compound & space group & method & cell volume V (Z = 4) [Å³] \\
\hline
InAsS$_3$ & Cmc2$_1$, No. 36 & rVV10 & 453.3 \\